Simulation summary

1. Zn2AlSn7 [No. 2]: r²SCAN theoretical density 5.53 g/cm^3, energy above the lowest-energy combination of other phases 38 meV atom⁻¹, atomisation energy per atom 2.90 eV per atom, density of states at the Fermi level 0.13 per eV per atom